Simulation summary

At the r2SCAN+rVV10 level, La2GeI2 [R-3m, no. 166] shows a unit cell volume (hexagonal axes) of 562.2 Å³ and a number of formula units Z of 3.

According to GFN1-xTB (tight binding), AlB5P6 [Amm2] has a unit cell volume (24 atoms) of 422.3 Å³ and a volume per atom of 17.60 Å³.

At the r2SCAN0 level, boron oxide [P3_2, no. 145] shows a unit cell volume of 432.6 Å³ and a number of formula units Z of 12.

At the r2SCAN+D3(BJ) level, titanium dioxide [R3m, no. 160] shows a unit cell volume (hexagonal axes, Z = 3) of 101.4 Å³.

At the r2SCAN level, ordered Hf0.25Ti0.75C [C2/m, no. 12] shows a unit cell volume of 172.2 Å³ and a number of atoms in the cell of 16.

According to r2SCAN+rVV10, Pt11ZrS24 [R-3] has a unit cell volume (hexagonal axes, 108 atoms) of 2097 Å³ and a volume per atom of 19.42 Å³.

According to PBE, TiSi4C5 [R3m, no. 160] has a unit cell volume (hexagonal axes) of 330.7 Å³ and a number of formula units Z of 3.

At the MACE-MPA-0 (machine-learned potential) level, Ru4GeSi [Pmn2_1, no. 31] shows a unit cell volume of 163.4 Å³ and a number of formula units Z of 2.

At the PBEsol level, Li2GeF6 [P-31m] shows a unit cell volume (Z = 1) of 88.45 Å³.

At the r2SCAN level, silver(II) oxide [C2/m, no. 12] shows a unit cell volume (Z = 4) of 106.6 Å³.

At the PBEsol level, iridium shows a unit cell volume (4 atoms) of 56.31 Å³ and a volume per atom of 14.08 Å³.

At the r2SCAN level, SrBeO2 [Cmce, no. 64] shows a unit cell volume (Z = 8) of 366.1 Å³.

According to r2SCAN, ordered W0.5Mo0.5N [Pmc2_1, no. 26] has a unit cell volume of 80.94 Å³ and a number of atoms in the cell of 8.

According to PBEsol, ordered In0.5Ga0.5O [R-3m, no. 166] has a unit cell volume (hexagonal axes, 12 atoms) of 151.7 Å³.

At the r2SCAN level, hexagonal Ni2In shows a unit cell volume (6 atoms) of 81.60 Å³.

At the PBEsol level, orthorhombic TiNiSi [Pnma] shows a unit cell volume (Z = 4) of 153.6 Å³.

According to r2SCAN, lithium calcium silicate [I-42m, no. 121] has a unit cell volume of 163.4 Å³ and a number of atoms in the cell of 16.

At the r2SCAN+rVV10 level, ScTa3O9 [P2_1/m, no. 11] shows a unit cell volume of 301.6 Å³ and a number of atoms in the cell of 26.

According to r2SCAN, U2OsC2 [I4/mmm, no. 139] has a unit cell volume (Z = 2) of 150.5 Å³.

At the LDA level, lithium [Im-3m, no. 229] shows a unit cell volume of 38.02 Å³ and a number of atoms in the cell of 2.

At the rev-vdW-DF2 level, mercurous chloride [I4/mmm, no. 139] shows a unit cell volume of 220.5 Å³, a number of atoms in the cell of 8 and a volume per atom of 27.57 Å³.

At the r2SCAN level, Li2AgAuSb4 [P1, no. 1] shows a unit cell volume of 205.3 Å³ and a number of atoms in the cell of 8.

According to r2SCAN, PdSi3 [Cmc2_1, no. 36] has a unit cell volume (Z = 16) of 1133 Å³.

At the PBE+D3(BJ) level, trigonal selenium [P3_221, no. 154] shows a unit cell volume (3 atoms) of 73.33 Å³.